Simulation summary

Compound & Symmetry & Theory & Remark & Net magnetic moment [μB/formula unit] \\
\hline
KNa₈In₄ & I4/mmm & r2SCAN & - & 0.00 \\
TlScSe2 & R-3m & r2SCAN & - & 0.00 \\
MgMnP₂O₇ & C2 & r²SCAN+U & - & 0.00 \\
CoAlNi & P3m1 & PBEsol & - & 0.00 \\
LaSc7In8F48 & R-3 & PBEsol & - & 0.00 \\
SmCoO₃ & Pnma & r2SCAN & 4f moments left out & 0.00 \\
Na₂LiNp₃Se₆ & C2/m & r²SCAN+rVV10 & - & 12.0 \\
PtTiCuAl & P42/mmc & r2SCAN & another spin order may be lower & 0.83 \\
SrZr₄N₅ & R3̄m & PBEsol & - & 0.00 \\
Na5Bi6Te12 & P2/m & r²SCAN+rVV10 & - & 0.00 \\
wesselsite (SrCuSi₄O₁₀) & - & r2SCAN & - & 1.00 \\
K₂MnPu₂Se₆ & C2/m & r²SCAN+rVV10 & - & 13.00 \\
La2PoI2 & P-3m1 & vdW-DF3-opt2 & - & 0.00 \\
DySF & P4/nmm & r2SCAN & 4f moments left out & 0.00 \\
BaPtSn₃ & Pm3̄m & r2SCAN & - & 0.00 \\
Zn₂SnS₄ & I4̄ & r²SCAN+rVV10 & - & 0.00 \\
BaSn₃S₄ & P2₁/c & r²SCAN+rVV10 & - & 0.00 \\
parakeldyshite (Na₂ZrSi₂O₇) & P1̄ & r2SCAN & - & 0.00 \\
KLiSiF₆ & P6₃mc & r²SCAN0 & - & 0.00 \\
Co₂Ti₁₀N₅I₃ & P4̄m2 & r2SCAN & the magnetic order is undecided & 1.31 \\
Cs8K8Pb15RuCl48 & P-1 & r²SCAN+rVV10 & - & 0.00 \\
KSc2V4Si8O24 & C2/m & r2SCAN & - & 0.00 \\
LiGe₃SbTe₅ & R3m & HSE06+D3 & - & 0.00 \\
Zn₂GaSbSe₂ & P3̄m1 & r²SCAN+D4 & - & 0.00 \\
ZnSbCoO4 & P4322 & PBE+U & another spin order may be lower & 2.77 \\
La7Te8 & P4332 & r²SCAN+rVV10 & - & 0.00 \\
K₉Sc₆Sb₇Se₂₄ & C2/m & r²SCAN+rVV10 & - & 0.00 \\
Li₂Mn₂(PO₄)₃ & P2₁/c & r²SCAN+U & the magnetic order is undecided & 0.00 \\
VMoO₅ & P4/n & HSEsol & in its own antiferromagnetic order & 0.00 \\
Li5CuO2(O2)3 & Amm2 & PBE & - & 0.00 \\
Mn₆SiGeC₂ & I4̄2m & PBEsol & doubtful; another spin order may be lower & 1.73 \\
FePd₂Ni & I4/mmm & PBEsol & - & 4.29 \\